Simulation summary

Within r2SCAN, Ti8TaW11N20 [P4mm] is found to have a theoretical density of 11.04 g/cm^3, a cohesive energy per atom of 6.80 eV per atom and a N(EF) of 0.30 per eV per atom.